{"compound": "BiFe2La5", "space_group": "Fmmm, No. 69", "method": "r2SCAN", "mean atoms-in-molecules (AIM) basin volume for La [Å^3]": 28.7, "mean atoms-in-molecules (AIM) basin volume for Fe [Å^3]": 27.8, "mean atoms-in-molecules (AIM) basin volume for Bi [Å^3]": 44.5}